Simulation summary

We ran r2SCAN on NiPdPtAu (space group No. 99) and found that its field gradient Vzz (Ni) is 0.61 ×10²¹ V/m², its field gradient's asymmetry (Ni) is 0.00, its quadrupole coupling size (Ni) is 2.38 MHz, its highest NQR line (Ni) is 1.19 MHz, its field gradient Vzz (Pd) is 0.23 ×10²¹ V/m² and its field gradient's asymmetry (Pd) is 0.00.
We ran r2SCAN on Y2(CN2)3 (space group No. 12) (for T = 600 K) and found that its lattice thermal conductivity is 4.4 W/(m K), its isotopically pure lattice thermal conductivity is 4.4 W/(m K), its lattice thermal conductivity in 100 nm grains is 3.6 W/(m K), its lattice thermal diffusivity is 1.7 mm²/s, its isochoric heat capacity is 2.66 MJ/(m³ K) and its heat capacity weighted anharmonic linewidth percent of frequency is 4.1.
Experiment gives MoO3 (orthorhombic, Pnma) a formation enthalpy of -745 kJ/mol (298 K). When MoO3 (space group No. 57) is calculated with r2SCAN (remark: doubtful: two programs disagree under PBEsol), the energy of formation is -2.06 eV/atom.
We ran r2SCAN on a UFeGa5(112) slab (space group No. 123) (outermost layer 2 Ga, subsurface UFeGa) and found that its outer atoms move out from slab middle (Ga) is 0.03 Å.
When Na2TlBi (space group No. 59) is calculated with r2SCAN+rVV10 (remark: without spin-orbit coupling), the calculated band gap is 0.43 eV.
We ran r2SCAN on BaLaSi4N7 (space group No. 186) and found that its bulk over shear modulus is 1.97, its longitudinal sound speed is 7.57 km/s, its transverse sound speed is 4.16 km/s, its mean sound speed is 4.64 km/s, its Debye temperature is 590 K and its minimum lattice thermal conductivity is 1.6 W/(m K).
When silicon substituting for germanium (Si_Ge) in Ni2In-type MnCoGe (on 1 of 12 sublattice sites) is calculated with PBEsol+DMFT, the largest lasting moment of a d shell in the paramagnet is 3.112 μB and the largest instantaneous moment of a d shell is 3.360 μB.
When C10H8Br2CdCl2N2 (space group No. 14) is calculated with r2SCAN+rVV10, the elastic constant (C11) is 27.7 GPa, the elastic constant (C12) is 7.5 GPa, the elastic constant (C13) is 10.5 GPa, the elastic constant (C22) is 36.5 GPa, the elastic constant (C23) is 17.8 GPa and the elastic constant (C33) is 19.0 GPa.
We ran HSE06 on a random alloy of CuIn0.633Sc0.367O2 (space group R-3m) and found that its calculated band gap is 2.39 eV.
When Ta6NbRu2 (space group No. 12) is calculated with r2SCAN, the interband ε2 (3 eV) is 18 and the interband ε2 (5 eV) is 14.
We ran r2SCAN+rVV10 on V3Sb2 (space group No. 11) (nonmagnetic calculation) and found that its energy of formation is -0.15 eV/atom.
We ran r2SCAN on La2ScAlS6 (space group P21/c) and found that its rms displacement along one axis at 0 K (La) is 0.038 Å, its rms displacement along one axis at 0 K (Sc) is 0.046 Å, its rms displacement along one axis at 0 K (Al) is 0.054 Å and its rms displacement along one axis at 0 K (S) is 0.052 Å.